Computed values

Formula & Space group & Case & Functional & V/N [Å³ per atom] \\
\hline
Hf$_{4}$Os$_{2}$Al$_{3}$In$_{3}$ & P-6m2 & 1/1 superlattice & r2SCAN+SOC & 18.3 \\
BaSc$_{2}$S$_{2}$Se$_{2}$ & Cccm & - & vdW-DF3-opt1 & 29.0 \\
CaCu2Sn2 & C2/m & - & r²SCAN & 21.1 \\
Al$_{3}$BN$_{2}$P$_{2}$ & P-4m2 & under 12 GPa pressure & optB88-vdW & 12.4 \\